At the DFT (PBEsol) level, Sc$_{6}$S$_{2}$OSe$_{6}$ (Imm2) shows a volume of the unit cell of 879.9 Å³ and a number of atoms in the cell of 30. According to DFT (PBEsol), β-Si$_{3}$N$_{4}$ has a unit-cell volume (Z = 2) of 147.9 Å³. According to vdW-DF-cx, ZrIr$_{2}$Pt (P4/mmm) has a volume of the unit cell of 62.12 Å³ and a number of formula units Z of 1. According to DFT (r2SCAN), CaNdNi$_{6}$ (R$\bar{3}$m) has a unit cell volume (hexagonal axes) of 2082 Å³ and a number of atoms in the cell of 144.